{"formula": "CrFeB", "sg": "Ima2", "xc": "r2SCAN meta-GGA", "principal EFG component Vzz at the B site [×10²¹ V/m²]": 0.92, "asymmetry parameter of the electric field gradient at B": 0.15, "B quadrupolar coupling magnitude [MHz]": 0.901, "highest NQR transition frequency for B [MHz]": 0.452}
{"formula": "Ru2Al3", "sg": "I4/mmm", "case": "Cu substituting for Ru, 1 in 10", "xc": "rVV10", "remark": "doubtful: it includes the strain energy of another functional's geometry", "energy of substitution [eV]": 1.23}
{"formula": "Y2IrSb", "sg": "Amm2", "xc": "r2SCAN meta-GGA", "Bader partial charge averaged over Y sites [e]": 1.68, "Bader partial charge averaged over Ir sites [e]": -1.96, "Bader partial charge averaged over Sb sites [e]": -1.40}
{"formula": "LiNpS2", "sg": "I41/amd", "xc": "HSE06 hybrid DFT", "calculated energy gap [eV]": 0.95}
{"formula": "Al2HfO5", "sg": "Cmcm", "case": "valence-band holes", "xc": "HSE06+SOC", "thermoelectric power (TEP) at 900 K with doping of 1e+18 per cubic centimetre [μV/K]": 787, "thermoelectric power (TEP) at 900 K with doping of 1e+19 per cubic centimetre [μV/K]": 588, "thermoelectric power (TEP) at 900 K with doping of 1e+20 per cubic centimetre [μV/K]": 392, "thermoelectric power (TEP) at 900 K with doping of 1e+21 per cubic centimetre [μV/K]": 209}
{"formula": "Zr7TaSi8", "sg": "Cm", "xc": "PET-OMAD-S (machine-learned potential)", "formation energy per atom [eV/atom]": -0.97}
{"formula": "Sr2GdO4", "sg": "Pbam", "xc": "r2SCAN meta-GGA", "√⟨u_a²⟩ of O at 298 K [angstrom]": 0.086, "√⟨u_b²⟩ of O at 298 K [angstrom]": 0.099, "298 K rms displacement ⟨u_c²⟩^(1/2) of oxygen atoms [angstrom]": 0.088}
{"formula": "K2VMnH6", "sg": "Fm-3m", "xc": "r2SCAN+rVV10", "largest atomic magnetic moment [μB]": 3.80, "μ_0M_s [T]": 0.78, "E(lowest non-FM order) − E(FM) [meV per magnetic atom]": 24}
{"formula": "C10H22Br2N2", "sg": "C2/c", "xc": "r2SCAN+rVV10", "calculated minimum direct energy gap [eV]": 5.46}
{"formula": "Tl3Ca2CeSe6", "sg": "C2/m", "xc": "r2SCAN+rVV10", "mean ε2 over 800–2500 nm (interband only, no Drude term)": 5.5}
{"formula": "MgZrN2", "sg": "I41/amd", "xc": "r2SCAN meta-GGA", "specific heat at constant volume at 298 K [kJ/(kg K)]": 0.530}
{"formula": "La4SiAsS2", "sg": "P2/m", "xc": "r2SCAN+rVV10", "calculated energy gap [eV]": 0.00}